First-principles data

According to r2SCAN, AgMnZrS4 (Imma) has an electric field gradient Vzz at Zr of 6.98 ×10²¹ V/m², an electric field gradient asymmetry η at the zirconium nucleus of 0.10, a magnitude of the Zr quadrupole coupling constant of 29.7 MHz and a Zr NQR frequency ν_NQR (highest line) of 8.90 MHz.